First-principles data

CuAu-I ordered InGaAs2 in P-4m2 was studied in optB88-vdW, where its unit cell volume equals 107.6 Å³, its number of formula units Z equals 1 and its volume per atom equals 26.91 Å³.

Within r2SCAN, rhombohedral V2CN in R-3m, #166 is found to have a unit-cell volume (hexagonal axes) of 106.3 Å³, a number of atoms in the cell of 12 and a volume per atom of 8.860 Å³.